Computed values

r²SCAN+SOC run on Mg3La [I4/mmm, tetragonal] finished: cell volume (16 atoms) = 436.3 Å³, volume per atom = 27.27 Å³